DFT results

chalcopyrite CuBS₂ | AMSET without the carriers' screening of phonons (r²SCAN's bands fitted to HSE06's, with spin-orbit coupling) | fraction of electron scattering due to polar phonons in the pure crystal at 900 K: 92 % | AMSET peak σS² along the most favourable axis divided by σS² along the least favourable axis at equal n-type doping and 900 K: 1.2 | AMSET-calculated best-axis power factor (PF) at 900 K, maximized over electron concentration: 32.7 μW/(cm K²) | AMSET n-type conductivity at 900 K for n = 10¹⁹ cm⁻³: 92 S/cm | AMSET carrier mobility at an n-type doping level of 10¹⁹ cm⁻³ and T = 900 K: 57 cm2/V·s
Mg₃HgTe₄ (space group P-43m) | AMSET without the carriers' screening of phonons (r²SCAN's bands fitted to HSE06's, with spin-orbit coupling) | fraction of electron scattering due to polar phonons in the pure crystal at 900 K: 97 % | AMSET peak σS² along the most favourable axis divided by σS² along the least favourable axis at equal n-type doping and 900 K: 1.0 | AMSET-calculated best-axis power factor (PF) at 900 K, maximized over electron concentration: 6.5 μW/(cm K²) | AMSET n-type conductivity at 900 K for n = 10¹⁹ cm⁻³: 58 S/cm | AMSET carrier mobility at an n-type doping level of 10¹⁹ cm⁻³ and T = 900 K: 36 cm2/V·s